PbSrHfZrO6 [F-43m] was studied in DFT-PBE, where its E_f equals -2.89 eV/atom.
Within DFT-PBEsol, GaMg₃N [Pm3̄m] is found to have an E_f of -0.41 eV/atom.
Within DFT-r2SCAN, ordered Zr₀.₅Ti₀.₅Nb₄ [R3m] is found to have an E_f of 0.05 eV/atom.
Within r2SCAN+rVV10, VTi₂KO₆ [P1̄] is found to have an E_f of -3.04 eV/atom.
Within r2SCAN+rVV10, Ta3C2Te2 [P-3m1] is found to have an E_f of -0.51 eV/atom.
RuCr₂KO₆ [C222₁] was studied in DFT-r2SCAN, where its E_f equals -1.93 eV/atom.
SbN₂S₂Cl₅ [C2/m] was studied in r2SCAN+D4, where its E_f equals -0.26 eV/atom.
Within DFT-PBE, Al₂CaGe₂ [P3̄m1] is found to have an E_f of -0.41 eV/atom.